DFT results

delafossite CuScO2 [R-3m] was studied in BLYP, where its unit cell volume (hexagonal axes, 12 atoms) equals 162.4 Å³ and its volume per atom equals 13.53 Å³.

Within r²SCAN, K3NpF8 [I4/mmm] is found to have a unit cell volume of 406.8 Å³ and a number of atoms in the cell of 24.

Sc5As4Se [I4/m] was studied in HSE06, where its unit cell volume (Z = 2) equals 407.2 Å³.

Within r²SCAN, MnPd7P2 [I4/mmm] is found to have a unit cell volume of 301.4 Å³ and a number of atoms in the cell of 20.

Within r2SCAN+rVV10, V2ZrS4Te2 [P-3m1] is found to have a unit cell volume (9 atoms) of 202.9 Å³.

Within r²SCAN, Al is found to have a unit cell volume (4 atoms) of 63.39 Å³.

Within r²SCAN, Y2Ni3PdAs4 [P-4m2] is found to have a unit cell volume (Z = 1) of 165.6 Å³.

MgHgCd2S4 [Cm] was studied in GGA-PBEsol (remark: doubtful: it relaxed to a cell whose proportions differ from the given one's by over 8%), where its unit cell volume equals 389.1 Å³, its number of formula units Z equals 2 and its volume per atom equals 24.32 Å³.

Within r²SCAN, LaPdGe [P6_3/mmc] is found to have a unit cell volume (6 atoms) of 138.9 Å³.

Within r²SCAN, stannite Ag2ZnSnS4 is found to have a unit cell volume of 366.3 Å³ and a number of formula units Z of 2.

Sr3SiO5 [I4/mcm] was studied in r²SCAN, where its unit cell volume equals 509.8 Å³, its number of atoms in the cell equals 36 and its volume per atom equals 14.16 Å³.

Within MACE-MPA-0 (machine-learned potential), Co2RuPdSi8 [Pmm2] is found to have a unit cell volume (Z = 1) of 170.9 Å³ and a volume per atom of 14.24 Å³.

Within r²SCAN, SrCa4Mg [P4/mmm] is found to have a unit cell volume (6 atoms) of 248.2 Å³.

Mg2AsI [R-3m] was studied in r2SCAN+rVV10, where its unit cell volume (hexagonal axes, Z = 3) equals 296.6 Å³.

TaVSe5 [I4mm] was studied in CHGNet 0.3.0 (machine-learned potential), where its unit cell volume equals 551.7 Å³ and its number of formula units Z equals 2.

Within PET-OMat-S (machine-learned potential), RuFe3Si4 [R3] is found to have a unit cell volume (hexagonal axes) of 278.8 Å³, a number of formula units Z of 3 and a volume per atom of 11.62 Å³.